Simulation summary

crystal	functional	volume of the conventional unit cell [Å³]	number of formula units Z
gahnite (zinc aluminate)	r2SCAN meta-GGA	527.0	8